First-principles data

Task: estimate the r2SCAN+rVV10 result for the C2H8Cl2CuN4(001) surface in C2/c, no. 15 (H (out of H3N) termination above half a layer of H, half a layer of C2H4, half a layer of H, CN, Cl, H2N (out of H3N) and HN).
Answer: energy of filled surface states above the top of the valence band 0.17 eV and mean in-plane tensile surface stress 0.0 N/m